{"compound": "hexagonal strontium vanadium germanide SrVGe3", "space_group": "P6_3/mmc, no. 194", "method": "r²SCAN", "total magnetic moment per atom [μB/atom]": 0.00}
{"compound": "orthorhombic Sr3In5 intermetallic", "space_group": "Cmcm, no. 63", "system": "neutral indium monovacancy, In-rich growth conditions, 4c site at fractional coordinates (0, 0.84, 0.25)", "method": "r²SCAN", "unrelaxed formation energy E_f [eV]": 1.60}